Computed values

1. Ge2TeS [P21/m], (10-1) surface, Te-terminated, with Ge beneath: r2SCAN surface energy γ 0.20 J m⁻²